Calculations on Ta7Si [Im-3m] with r2SCAN yield a net magnetic moment of 0.00 μB/formula unit.

With PBE, we obtain for V2NaH7 [Cmcm] a magnetic moment of 0.00 μB/formula unit.

Calculations on Fe3Cd [Pm-3n] with LDA (remark: another spin order may be lower) yield a total spin moment of 7.21 μB/formula unit.

Calculations on Co2FeLa [R-3m] with r2SCAN yield a magnetic moment of 0.00 μB/formula unit.

Calculations on CrZr2Ge2C [R-3m] with r2SCAN yield a magnetic moment per formula unit of 0.00 μB.

Calculations on spinel Cr2CoO4 with RPBE yield a net magnetic moment of 3.00 μB/formula unit.

With HSE06, we obtain for NaMnF3 [P1] a magnetic moment of 3.33 μB/formula unit.

Calculations on AsTe [Fm-3m] with r²SCAN+rVV10 yield a total magnetic moment of 0.00 μB per formula unit.

Calculations on PdTiZr [P4/nmm] with r2SCAN yield a total spin moment per formula unit of 0.00 μB.

Calculations on YZrOs4 [P63mc] with r2SCAN yield a magnetic moment of 0.00 μB/formula unit.

With SCAN, we obtain for CrC2 [P6/mmm] (remark: not the ground state) a total spin moment of 2.37 μB/formula unit.

With r²SCAN+rVV10, we obtain for Nb2CSb2 [P-3m1] a magnetic moment of 0.00 μB per formula unit.

Calculations on CoCdO2 [R3m] with PBE (remark: not the ground state) yield a total spin moment per formula unit of 3.03 μB.

Calculations on Nb2MgO5 [Cmcm] with r2SCAN yield a magnetic moment per formula unit of 0.00 μB.

Calculations on SnGaIr2Fe4 [P-4m2] with HSEsol (remark: another spin order may be lower) yield a magnetic moment of 12.39 μB per formula unit.

With PBE+U, we obtain for InCo4Eu7Ge12 [P4/m] (remark: another spin order may be lower) a magnetic moment of 49.27 μB/formula unit.

With HSE06, we obtain for NpP [P63/mmc] (remark: another spin order may be lower) a total spin moment of 3.98 μB/formula unit.

With r2SCAN, we obtain for Al3CoO6 [R3] a net magnetic moment of 0.00 μB/formula unit.

Calculations on rhombohedral GdOF with r2SCAN yield a magnetic moment per formula unit of 0.00 μB.

With r²SCAN+rVV10, we obtain for GaLiP4O12 [Pbcn] a total magnetic moment of 0.00 μB/formula unit.

With r2SCAN, we obtain for La3LuSb2 [P-4m2] (remark: the magnetic order is undecided) a total magnetic moment per formula unit of 0.14 μB.

With r2SCAN, we obtain for Si2OSeS2 [P-4n2] a total spin moment of 0.00 μB per formula unit.

Calculations on SnPdS [R3] with HSE06 yield a magnetic moment per formula unit of 0.00 μB.

With r²SCAN+rVV10, we obtain for Nd2(CN2)3 [C2/m] (remark: 4f moments left out) a total spin moment of 0.00 μB per formula unit.